{"formula": "monoclinic C₁₆H₁₂MnN₈", "sg": "No. 15", "xc": "r²SCAN+rVV10", "energy above the ground-state hull [meV atom⁻¹]": 234, "E_coh [eV atom⁻¹]": 5.19, "density [g/cm3]": 1.50}
{"formula": "orthorhombic RbPSeS₂", "sg": "No. 71", "xc": "r²SCAN+rVV10", "density [g/cm3]": 3.12, "E_compound − E_competing phases [meV atom⁻¹]": 7, "E_coh [eV atom⁻¹]": 3.40}
{"formula": "trigonal MnZr₂", "sg": "No. 164", "xc": "r2SCAN", "net magnetic moment μ [Bohr magnetons per atom]": 0.00}
{"formula": "orthorhombic Ti₄FeBi₆O₁₈", "sg": "No. 42", "xc": "r²SCAN+U", "theoretical E_gap [eV]": 0.81}
{"formula": "orthorhombic TaOF₃", "sg": "No. 63", "case": "at 600 kelvin", "xc": "r²SCAN+rVV10", "wavenumber below which modes carry 50% of the heat in a polycrystal with 100 nm grains [cm-1]": 90, "wavenumber below which modes carry 90% of the heat in a polycrystal with 100 nm grains [cm-1]": 790}
{"formula": "Ga2SnVO4", "sg": "P-1", "xc": "r²SCAN+U+rVV10", "density [g/cm3]": 6.07, "E_compound − E_competing phases [meV atom⁻¹]": 67, "DOS(EF) [per eV per atom]": 0.08}
{"formula": "Ag2CdGaF8", "sg": "P2/m", "xc": "HSE06", "theoretical E_gap [eV]": 0.83}
{"formula": "scheelite-type ZnSrF₄", "xc": "r2SCAN", "Pugh's ratio B/G": 3.31, "longitudinal speed of sound [km/s]": 4.59, "transverse sound velocity [km/s]": 2.13, "average speed of sound [km/s]": 2.40, "Debye temperature (ΘD) [K]": 294, "theoretical minimum κL [W/mK]": 0.83}